Simulation summary

| formula | symmetry | method | result |
|---|---|---|---|
| rhombohedral Ce2UO5 | R-3m | r²SCAN+U | volume of the conventional unit cell (hexagonal axes) 361.4 Å³; number of formula units Z 3 |
| tetragonal TiRu5Si4 | P4/mmm | HSE | volume of the conventional unit cell 126.1 Å³; number of atoms in the cell 10 |
| LaRh3Zn2 | P6/mmm | r²SCAN | volume of the conventional unit cell (6 atoms) 103.3 Å³ |
| monoclinic InAl3B2N6 | Cm | DFT-LDA | volume of the conventional unit cell 273.7 Å³; number of formula units Z 2 |
| hexagonal ScSCl | P-6m2 | HSE06+D3 | volume of the conventional unit cell 79.22 Å³; number of formula units Z 1 |
| hexagonal YFe2N6 | P6/mmm | GGA-PBEsol | volume of the conventional unit cell 84.48 Å³; number of atoms in the cell 9 |
| hexagonal InTaS2 | P-6m2 | r²SCAN+rVV10 | volume of the conventional unit cell 81.96 Å³; number of formula units Z 1 |
| ZrRhAs | F-43m | SCAN | volume of the conventional unit cell (12 atoms) 221.2 Å³ |
| tetragonal MnCoSn4 | I422 | r²SCAN | volume of the conventional unit cell 233.3 Å³; number of atoms in the cell 12 |
| Zr9C2N4 | P-3c1 | r²SCAN | volume of the conventional unit cell (30 atoms) 443.4 Å³ |
| monoclinic Ni3PdAg | C2/c | r²SCAN+rVV10 | volume of the conventional unit cell 255.0 Å³; number of atoms in the cell 20; volume per atom 12.75 Å³ |
| orthorhombic Cr4OS3Cl4 | Pmm2 | DFT-LDA | volume of the conventional unit cell 213.7 Å³; number of atoms in the cell 12 |
| D022 NbGa3 | - | DFT-LDA | volume of the conventional unit cell (Z = 2) 120.9 Å³; volume per atom 15.11 Å³ |
| triclinic Ti8O13 | P-1 | r²SCAN | volume of the conventional unit cell 449.8 Å³; number of formula units Z 2 |
| trigonal TiAl4C4 | P-3m1 | r²SCAN | volume of the conventional unit cell (Z = 1) 100.2 Å³ |
| K2TiSe3 | Cmc21 | r²SCANh | volume of the conventional unit cell (24 atoms) 723.1 Å³; volume per atom 30.13 Å³ |